Computed values

When an Al-on-Ru substitution in Ba₂LaRuO₆ [R3̄, rhombohedral] (1 out of 4) is calculated with DFT-r2SCAN (remark: not the ground state), the net spin magnetic moment per cell is 7 μB and the maximum local spin moment is 1.448 μB.
When Cd substituting for Ag in AuAgF5 [C2/c] (1 in 4) is calculated with rev-vdW-DF2, the net spin magnetic moment per cell is 1 μB and the maximum local spin moment is 0.358 μB.